α-MoB2 (P6/mmm) (+1.5% biaxial strain in the (11-20) plane) was studied in r²SCAN, where its strain normal to the (11-20) plane equals -0.814 %.